{"formula": "RhSi–Si(100) interface", "experiment": "RhSi on Si: Schottky barrier for electrons = 0.74 eV (reacted at 536 C), Schottky barrier for holes = 0.33 eV (p-type)", "xc": "r2SCAN with HSE06 band edges", "remark": "this method failed its lab check", "n-type Schottky barrier height [eV]": 0.66, "p-type Schottky barrier height [eV]": 0.46}
{"formula": "SiC(110) [F4̄3m] contacted by SrPd₂(110)", "xc": "r2SCAN+rVV10 with HSE06 band edges", "remark": "this method failed a lab check: a barrier's change between two metals on one substrate", "n-type Schottky barrier height [eV]": 0.824, "p-type Schottky barrier height [eV]": 1.40}
{"formula": "Im-3m Mo(100) on I41/a HfGeO4(001)", "xc": "r2SCAN+rVV10 with HSE06 band edges", "remark": "this method failed a lab check: a barrier's change between two metals on one substrate", "n-type Schottky barrier height [eV]": 2.47, "p-type Schottky barrier height [eV]": 3.77}
{"formula": "In₂S₃(001) contacted by Cr₂AlC(0001)", "xc": "r2SCAN+rVV10 with HSE06 band edges", "remark": "this method failed a lab check: a barrier's change between two metals on one substrate", "n-type Schottky barrier height [eV]": 0.318, "p-type Schottky barrier height [eV]": 1.61}